Simulation summary

formula; symmetry; method; remark; result
Fe3CoCaNa3O8; P-4; r²SCAN; -; "unit cell volume 214.2 Å³; number of formula units Z 1"
La4RuAg3; Pmm2; HSEsol; -; "unit cell volume 214.0 Å³; number of atoms in the cell 8; volume per atom 26.76 Å³"
ScBAs2; Cm; GGA-PBE; -; "unit cell volume 420.5 Å³; number of atoms in the cell 24"
Na2BeO2; I-42d; r²SCAN; -; "cell volume 193.6 Å³; number of atoms in the cell 20"
TiHf3As4; P3m1; GGA-PBEsol; -; "unit cell volume 149.3 Å³; number of atoms in the cell 8; volume per atom 18.67 Å³"
Ga2NP; Pm; GGA-PBEsol; -; "conventional cell volume 246.8 Å³; number of atoms in the cell 16"
YNiC2; Amm2; PET-OMat-S (machine-learned potential); -; conventional cell volume (Z = 2) 97.49 Å³
ScGaN2; P3m1; LDA; -; volume of the conventional unit cell (4 atoms) 50.22 Å³
GeSi3; R3m; MACE-MPA-0 (machine-learned potential); -; "unit cell volume (hexagonal axes) 253.0 Å³; number of atoms in the cell 12"
Al4InN5; Imm2; r²SCAN; -; "conventional cell volume 225.9 Å³; number of formula units Z 2"
ZnNiPtHf; I-4m2; GGA-PBEsol; -; volume of the conventional unit cell (8 atoms) 116.9 Å³
Pr2Pd21P6; Fm-3m; r²SCAN; -; "conventional cell volume 1806 Å³; number of atoms in the cell 116"
MgZnTe2; I-42d; HSE06+D3; -; "unit cell volume 475.8 Å³; number of formula units Z 4"
ZnTi2Zr2; Cmmm; r²SCAN; -; "unit cell volume 380.9 Å³; number of formula units Z 4; volume per atom 19.05 Å³"
K4Au2PBi; Amm2; PET-OMAD-S (machine-learned potential); -; unit cell volume (Z = 2) 500.5 Å³
La3Pt4Zn7; Immm; r²SCAN; -; "unit cell volume 538.2 Å³; number of formula units Z 2; volume per atom 19.22 Å³"
Cu2BaGeSe2S2; P3121; r²SCAN; -; "unit cell volume 558.7 Å³; number of formula units Z 3"
BeSr2Ba2O5; P-1; r2SCAN+rVV10; -; "unit cell volume (Z = 2) 323.2 Å³; volume per atom 16.16 Å³"
Bi3Sn4In4Sb; P-43m; r²SCAN; -; "unit cell volume 401.1 Å³; number of formula units Z 1; volume per atom 33.42 Å³"
indium orthophosphate; Cmmm; GGA-PBEsol; -; "conventional cell volume 120.0 Å³; number of formula units Z 2; volume per atom 9.999 Å³"
AlHTe; I-4; r²SCAN; -; "volume of the unit cell (Z = 8) 612.2 Å³; volume per atom 25.51 Å³"
Na6CS; P-6m2; GGA-PBEsol; -; "unit cell volume 168.7 Å³; number of atoms in the cell 8"
Li2RbAs; R-3m; PET-MAD-S 1.6 (machine-learned potential); -; "cell volume (hexagonal axes) 304.7 Å³; number of formula units Z 3"
Fe2AlV; F222; GGA-PBEsol; doubtful; "unit cell volume (Z = 4) 186.0 Å³; volume per atom 11.62 Å³"
Al4N2PAs; Pmm2; r²SCAN; -; "conventional cell volume 121.6 Å³; number of formula units Z 1"
PtCe2; Pnma; r²SCAN; -; "volume of the conventional unit cell 324.0 Å³; number of atoms in the cell 12"
GaInPSb; R3m; GGA-PBEsol; -; volume of the conventional unit cell (hexagonal axes, 12 atoms) 324.7 Å³
chromium gallium carbide; P63/mmc; HSE06+D3; -; unit cell volume (Z = 2) 93.52 Å³
BaSr3Mg2Sb3As; Cm; HSE; -; "volume of the unit cell 681.4 Å³; number of atoms in the cell 20; volume per atom 34.07 Å³"
Ca6N2SbAs; Fm-3m; GGA-PBE; -; volume of the unit cell (40 atoms) 897.9 Å³
TaTe; P-6m2; HSE; -; "cell volume (Z = 1) 42.00 Å³; volume per atom 21.00 Å³"
IrSrSi; P4/nmm; r2SCAN+rVV10; -; "unit-cell volume (Z = 2) 142.8 Å³; volume per atom 23.80 Å³"